At the r2SCAN meta-GGA level, SrCaY2In4 [R-3m] shows a unscreened plasma energy of free electrons of 4.69 eV, a lowest plasmon of 11.74 eV, a plasmonic quality −ε1/ε2 at 633 nm of 0.01, a sunlight absorbed by an opaque piece of 40 %, a daylight through a 10 nm film of 18 % and a width of hyperbolic range of 0.00 eV.